Simulation summary

1. monoclinic Y7ScO12 (C2/c), electron carriers: HSE06 + spin-orbit coupling Seebeck coefficient (1e+18 cm⁻³ doping, 900 K) -571 μV/K, Seebeck coefficient (1e+19 cm⁻³ doping, 900 K) -374 μV/K, Seebeck coefficient (1e+20 cm⁻³ doping, 900 K) -188 μV/K, Seebeck coefficient (1e+21 cm⁻³ doping, 900 K) -46 μV/K
2. VRh3(111)/Mg(0001) interface: r²SCAN+rVV10 work per unit area to separate the interface into two free surfaces 3.23 J m-2, minimum atom–atom distance between film and substrate 2.53 Å, ΔΦ (film relative to the substrate) 1.17 eV
3. BaSrAuN (Cmcm), holes: r²SCAN + spin-orbit coupling (remark: The undoped crystal's own electrons and holes change the coefficient by 10 μV/K or more up to 10¹⁹ per cm³ at 300 K, up to 10²⁰ at 600 K and up to 10²¹ at 900 K, and the second set's often at heavier doping and lower temperature too. Those values, of which some even have their sign reversed, hang on the gap, and on giving electrons and holes the same relaxation time. r2SCAN usually makes a gap too narrow) Seebeck coefficient (1e+18 cm⁻³ doping, 900 K) -91 μV/K, Seebeck coefficient (1e+19 cm⁻³ doping, 900 K) -81 μV/K, Seebeck coefficient (1e+20 cm⁻³ doping, 900 K) 33 μV/K, Seebeck coefficient (1e+21 cm⁻³ doping, 900 K) 150 μV/K
4. trigonal W2MoGeC4 (P3m1): PBEsol bulk elastic modulus 229 GPa